| formula | symmetry | functional | volume of the unit cell [Å³] | number of formula units Z | volume per atom [Å³] |
|---|---|---|---|---|---|
| LaAc5P6 | C2/m | r²SCAN+rVV10 | 733.0 | 2 | 30.54 |